Calculated properties

According to r2SCAN, Sc5Mg2Ir2In (space group P4/mbm, tetragonal) has an ω_p of 2.92 eV, a root mean square (RMS) electron velocity on the Fermi surface of 3.01 ×10⁵ m/s, an electrical resistivity times electron MFP of 19.8 ×10⁻¹⁶ Ω m², an ω_p,min of 2.63 eV, a maximum plasma frequency of 3.44 eV and a ρ × λ (best axis) of 18.2 ×10⁻¹⁶ Ω m².
At the r2SCAN level, MgNi4Ag (space group F-43m) (remark: metallic, and in good metals electrons carry most of the heat) shows a Pugh's ratio B/G of 2.08, a P-wave velocity V_P of 5.56 km/s, a transverse elastic wave velocity v_t of 3.01 km/s, an average elastic wave velocity v_m of 3.36 km/s, a characteristic Debye temperature Θ of 428 K and a theoretical minimum κ_L of 1.2 W m-1 K-1.
At the PBEsol level, Ca3GaO (space group Pm-3m, cubic) shows an average DOS within approximately ±0.4 eV of the Fermi level of 0.574 states/eV per atom.
According to HSE06, Ge_Si in non-crystalline O0.4545Si0.3636N0.1818 (mean over sites) (remark: this method failed its lab check in oxides; a learned potential made the glass; HSE06 spreads holes too much in silica; the carrier often lies away from the defect) has a (+/0) thermodynamic transition level above the valence band edge of 0.12 eV and a (+/0) thermodynamic transition level below the conduction band edge of 5.34 eV.
At the r2SCAN level, NiPd2Ge4 (space group R-3m, rhombohedral) shows a mean net atomic charge of Ni from Bader analysis of -0.19 e, a mean net atomic charge of Pd from Bader analysis of -0.44 e and a mean net atomic charge of Ge from Bader analysis of 0.27 e.
At the r²SCAN, against HSE06's band edges level, H_i in Be2PoTe (space group P-4m2, tetragonal) shows a donor CTL below the CB minimum of 1.46 eV, an energy separation between the deepest defect level and the nearest band edge of 0.64 eV, an acceptor level above the VBM of 0.64 eV and a formation energy of interstitial H⁺ with the Fermi level at the valence band maximum of 1.46 eV.
According to PET-OMat-S (machine-learned potential), LiAg2Si (space group Fm-3m) (on the lattice of LiCu2Si) has a frequency of the lowest Γ-point optical mode (negative values denote imaginary frequencies) of 181.0 1/cm.
According to r2SCAN, L21 MnCo2Si (-0.5% biaxial strain in the (001) plane) has a frequency of the lowest Γ-point optical mode (negative values denote imaginary frequencies) of 271.6 1/cm.
At the PET-MAD-S 1.6 (machine-learned potential) level, ordered Sc0.5Al0.5N (space group P3m1, trigonal) (-1% biaxial strain in the (11-20) plane) shows a strain energy of 1.891 meV per atom and a ⟨σ_∥⟩ (tension positive) of -2.453 GPa.
At the r2SCAN level, Sr6PdAg5 (space group Cmmm) shows a closest Sr–Pd contact distance of 3.28 angstrom and a closest Sr–Ag contact distance of 3.31 angstrom.
At the r2SCAN level, Rh6PtAl (space group C2/m, monoclinic) shows a Re ε_r at 633 nm wavelength of -29 and an imaginary permittivity ε″ at 633 nm of 32.
At the r2SCAN level, CaRh6Ge3Sb (space group P-6m2, hexagonal) shows an ω_p of 3.21 eV, a root mean square (RMS) electron velocity on the Fermi surface of 4.50 ×10⁵ m/s, an electrical resistivity times electron MFP of 22.5 ×10⁻¹⁶ Ω m², an ω_p,min of 3.12 eV, a maximum plasma frequency of 3.39 eV and a ρ × λ (best axis) of 19.6 ×10⁻¹⁶ Ω m².
According to r2SCAN, a film, in (010) orientation, of NbMo4 (about 9 Å thick ({110} on the underlying cubic axes), with W for the outermost Mo) has an average DOS within approximately ±0.2 eV of the Fermi level of 0.730 states/eV per atom.
At the MACE-MPA-0 (machine-learned potential) level, LuCo4Au (space group F-43m) shows a longitudinal sound speed in the polycrystalline material of 4.219 km/s, a transverse elastic wave velocity in the polycrystal of 2.183 km/s and a Θ_D (elastic) of 302.4 K.
According to r2SCAN, the (01-11) surface of Th2(CN2)N2 (space group P-3m1) (remark: on (01−11), next to N and Th) has an energy barrier for dissociating gaseous H2 on the surface (r²SCAN) of 0.36 eV, a dissociation barrier of adsorbed H2 (r2SCAN) of 0.46 eV, a transition-state energy E_TS for dissociative adsorption of H2 (r²SCAN) of 0.36 eV and a DFT-r2SCAN energy of side-by-side H2 dissociation products of 0.03 eV.
According to r²SCAN+rVV10, Pd(111) on SnO2-ended BaSnO3(001) (cubic perovskite structure) has an equilibrium interfacial distance d_0 of 2.19 angstrom.
At the r2SCAN level, YTiNi (space group P4/nmm) shows a B_0 of 94 GPa.
At the r2SCAN level, NaYGeO4 (space group Pnma, orthorhombic) shows a modulus of rigidity (G) of 48.7 GPa, a Young modulus of 125 GPa, a Poisson's ratio ν of 0.28, a theoretical density of 4.27 g/cm3, a bulk modulus of elasticity of 95.8 GPa and a universal anisotropy index A^U of 0.02. Measurements on NaYGeO4 (γ-Ca2SiO4 type, Pna21) find a density of 4.15 g/cm³ (single crystal, X-ray density, X-ray diffraction).
At the r²SCAN+rVV10 level, RbScSnI6 (space group P312, trigonal) shows an electron effective mass in the ab plane of 20 m₀ and a m_e* along c of 15 m₀.
According to optPBE-vdW, Bi_Te (site 3 of 3) in HfZr2Se3Te3 (space group P3m1, trigonal) (1 in 12) has an average DOS within approximately ±0.4 eV of the Fermi level of 0.299 states/eV per atom.
According to r2SCAN, K3ReF8 (space group P63mc) has a Re quadrupolar coupling constant C_Q (absolute value) of 877 MHz and a highest Re NQR frequency of 263 MHz.
At the r²SCAN+U level, Ba2MnTaO6 (space group I4/mmm, tetragonal) shows a mean net atomic charge of Ba from Bader analysis of 1.59 e, a mean net atomic charge of Mn from Bader analysis of 1.85 e, a mean net atomic charge of Ta from Bader analysis of 2.95 e and a mean net atomic charge of O from Bader analysis of -1.33 e.
At the r²SCAN+rVV10 and HSE06 level, NbP2Se6 (space group P1) shows a high-frequency relative permittivity of 8.39, a phonon contribution to the static permittivity of 4.57, an index of refraction of 2.90, a Δn of 0.656, a R (below E_g) of 0.237 and an electronic polarizability α_e of 39.2 Å³ per formula unit.
At the r²SCAN+rVV10 level, Mg2Si(111) grown on Cu2MgSiSe4(010) shows a separation work of 0.75 J/m², a minimum distance across the interface d_min of 2.21 angstrom and an interface dipole Δ of -1.22 eV.